Simulation summary

Zr5Te6 (P-3m1) | r2SCAN+rVV10 | cell volume V 852.1 Å³ | number of atoms in the cell 33
monoclinic YTeCl (No. 12) | r2SCAN+rVV10 | unit cell volume 391.3 Å³ | number of formula units Z 4
tetragonal Pd₄S (No. 114) | HSE06 hybrid DFT | unit-cell volume (Z = 2) 148.2 Å³ | volume per atom 14.82 Å³
CuAu-type InCuS₂ | HSE06 hybrid DFT | unit cell volume 86.11 Å³ | number of formula units Z 1